First-principles data

Formula	Space group	Method	Remark	top zone-centre optical mode [cm^-1]
AgBiSr	No. 194	r2SCAN+rVV10	has imaginary modes; without LO-TO splitting	142
AgPF4	P4/mmm	DFT (PBEsol)	without LO-TO splitting	414
KORb	No. 131	PET-OMAD-S+D3(BJ) (machine-learned potential)	without LO-TO splitting	290
CsLiTe	P4/nmm	DFT (PBEsol)	without LO-TO splitting	312